DFT results

Formula  Symmetry  Case  Functional  Remark  Result  measured
cubic Sr4SiAs4  No. 218  -  r2SCAN+rVV10  -  κph,a (300 K, r2SCAN BTE) 2.24 W/m-K; b-axis κl at T = 300 K obtained by solving the BTE with the r²SCAN functional 2.24 W/m-K; lattice thermal conductivity along [001] at 300 K obtained by solving the BTE with r2SCAN force constants 2.24 W/m-K; phonon mean free path at 50% cumulative lattice thermal conductivity at 300 K (BTE, r2SCAN) 67.4 nm; mean κ_lat at 300 K with no phonon–isotope scattering (r2SCAN phonon BTE) 2.24 W/m-K; four-phonon contribution to the total scattering rate of heat-carrying phonons at 300 K (BTE, r2SCAN) 3.0 %  -
Ba2CdSb2  Cmc21  (100) surface, 7.3 Å film  DFT (PBEsol)  -  surface ionization energy 3.56 eV  -
trigonal HfTa4Nb  No. 164  -  DFT (r2SCAN)  -  mean atomic volume 18.6 Å³ per atom  -
Sc5O2  C2/m  -  DFT (r2SCAN)  -  volumetric mass density 3.58 g/cm3; energy above the lowest-energy combination of other phases 59 meV per atom; cohesive energy (E_coh) 5.47 eV per atom; DOS(EF) 0.59 per eV per atom  -
Cu3TaTe4  P-43m  -  r2SCAN+rVV10  -  bulk modulus divided by modulus of rigidity 1.52; longitudinal elastic wave velocity (vl) 3.16 km s⁻¹; sound velocity vT (shear mode) 1.87 km s⁻¹; average elastic wave velocity vm 2.07 km s⁻¹; Debye temperature TD 209 K; minimum phonon thermal conductivity 0.44 W/m-K  -
cubic MgWRu2  No. 225  -  DFT (r2SCAN)  -  mean atomic volume 14.5 Å³ per atom  -
tetragonal CoPd3Cu2(100) surface  No. 123  a half layer of CoCu2 termination above 3 Pd  DFT (r2SCAN)  -  out-of-plane displacement of outer cobalt atoms (positive away from the slab centre) -0.27 Å; out-of-plane displacement of outer copper atoms (positive away from the slab centre) -0.13 Å  -
orthorhombic Ba3SrO4  No. 65  p-type transport  r2SCAN+SOC  -  Seebeck coefficient at 600 K and a carrier concentration of 1e+18 cm⁻³ 712 μV K⁻¹; Seebeck coefficient at 600 K and a carrier concentration of 1e+19 cm⁻³ 515 μV K⁻¹; Seebeck coefficient at 600 K and a carrier concentration of 1e+20 cm⁻³ 322 μV K⁻¹; Seebeck coefficient at 600 K and a carrier concentration of 1e+21 cm⁻³ 161 μV K⁻¹  -
SrMgNi(PO4)2  P-1  -  r2SCAN+U  -  theoretical VBM–CBM gap 4.13 eV  -
antifluorite Mg2Pb  -  -  MS2  -  enthalpy of formation -0.08 eV per atom  formation enthalpy -52.7 kJ/mol, or -0.182 eV/atom (fluorite, 298 K)
tetragonal YMg3Au4  No. 123  -  DFT (r2SCAN)  metallic, and in good metals electrons carry most of the heat  bulk modulus divided by modulus of rigidity 2.90; longitudinal elastic wave velocity (vl) 3.58 km s⁻¹; sound velocity vT (shear mode) 1.74 km s⁻¹; average elastic wave velocity vm 1.96 km s⁻¹; Debye temperature TD 218 K; minimum phonon thermal conductivity 0.55 W/m-K  -
tetragonal ZnSb2  No. 96  -  r2SCAN+rVV10  -  enthalpy of formation -0.05 eV per atom  -
rhombohedral Tm6ReO12(0001) surface  No. 148  3 O termination above 3 O and 3 Tm, from the bulk band edges  DFT (r2SCAN)  4f levels left out  surface ionization energy 4.30 eV  -
MgZr4Ir5  P4/mmm  -  DFT (r2SCAN)  -  ε″ (interband, 0.5 eV) 50; ε″ (interband, 0.75 eV) 35; ε″ (interband, 1 eV) 34; ε″ (interband, 1.25 eV) 25; ε″ (interband, 1.5 eV) 23; ε″ (interband, 2 eV) 13  -
cubic MoCo2  No. 227  -  EAM (force field)  -  lowest optical phonon frequency at Γ (imaginary shown as negative) 37.11 cm-1  -
Sr5Nb5O17  Pnnm  -  hybrid DFT (HSE06)  -  theoretical VBM–CBM gap 0.00 eV  -
AlxGa1−xAs (x = 0.8125)/AlxGa1−xAs (x = 0.9375) interface, pseudomorphic on GaAs(001)  -  -  HSE06+SOC  -  band offset CBM(Al0.9375Ga0.0625As) − CBM(Al0.8125Ga0.1875As) -0.071 eV; band offset VBM(Al0.8125Ga0.1875As) − VBM(Al0.9375Ga0.0625As) 0.072 eV; theoretical Eg(Al0.8125Ga0.1875As) 1.967 eV; theoretical Eg(Al0.9375Ga0.0625As) 1.968 eV  -
trigonal Ti3Ni4Ga2  No. 164  -  DFT (r2SCAN)  -  enthalpy of formation -0.50 eV per atom  -
Pb3MoO6  R-3  -  HSE12s  -  lowest optical phonon frequency at Γ (imaginary shown as negative) -105.8 cm-1  -
monoclinic LiY2CrO6  No. 14  -  r2SCAN+U  -  E_above_hull 72 meV per atom; volumetric mass density 5.17 g/cm3  -
K2S  Fm-3m  -  r2SCAN+rVV10 shifted to the HSE06 gap  -  n∞ 1.75; high-frequency dielectric constant ε∞ 3.08; n at 589 nm 1.82; Abbe number 15; direct-transition absorption onset at α = 1 × 10⁴ cm⁻¹ 3.57 eV; theoretical excess of the optical onset over the energy gap 0.21 eV  -
rhombohedral Ag2PbHgCl6  No. 146  -  r2SCAN+rVV10  -  mean atomic volume 25.7 Å³ per atom  -
monoclinic NiWO4(010) surface  No. 13  16.9 Å film  r2SCAN+rVV10  not the ground state  largest single-site spin moment (m_max) 1.689 Bohr magnetons  -
tetragonal CsCaI2Cl  No. 123  -  r2SCAN+rVV10  -  Ca quadrupolar coupling constant CQ (absolute value) 2.83 MHz; max. NQR freq. (Ca) 0.607 MHz; electric field gradient Vzz at I 11.7 ×10²¹ V/m²; I-site field-gradient asymmetry parameter 0.49; I quadrupolar coupling constant CQ (absolute value) 195 MHz; max. NQR freq. (I) 56.2 MHz  -
monoclinic LuBiO3  No. 15  n-type carriers  HSE06+SOC  -  Seebeck coefficient at 900 K and a carrier concentration of 1e+18 cm⁻³ -620 μV K⁻¹; Seebeck coefficient at 900 K and a carrier concentration of 1e+19 cm⁻³ -423 μV K⁻¹; Seebeck coefficient at 900 K and a carrier concentration of 1e+20 cm⁻³ -237 μV K⁻¹; Seebeck coefficient at 900 K and a carrier concentration of 1e+21 cm⁻³ -98 μV K⁻¹  -
ZnTe  P63mc  -  r2SCAN+rVV10 and r2SCAN  -  largest longitudinal component of the piezoelectric stress tensor in any direction 0.06 C/m²; maximum longitudinal piezoelectric coefficient d33* 0.9 pC/N; maximum shear piezoelectric response d_shear 1.1 pC/N; absolute hydrostatic piezoelectric constant dh 0.1 pC/N; maximum longitudinal g coefficient 9.4 mV m/N; largest squared thickness coupling factor 0.0 %  -
BiCm3O3  C2/m  -  DFT (r2SCAN)  -  electron effective mass 0.30 m₀  -
hexagonal PtAl6Si2  No. 189  -  DFT (r2SCAN)  -  N_5d(EF) of Pt in states/(eV·Pt atom) 0.10; N_3p(EF) of Al in states/(eV·Al atom) 0.16; N_3p(EF) of Si in states/(eV·Si atom) 0.10  -
tetragonal LaCoRhSi2  No. 119  -  DFT (r2SCAN)  -  magnetic moment 0.00 μ_B/atom  -
rhombohedral CaPdGaSn  No. 160  -  DFT (r2SCAN)  -  hyperbolic spectral bandwidth Δ(ħω) 0.00 eV; absorptive part ε2 of the interband dielectric function averaged from 800 to 2500 nm 22  -
tetragonal Rb5Br4F  No. 79  -  r2SCAN+rVV10  -  electron effective mass 0.41 m₀  -
hexagonal Th7Ni3  No. 186  -  DFT (r2SCAN)  -  ε″ (interband, 3 eV) 13; ε″ (interband, 5 eV) 7.3  -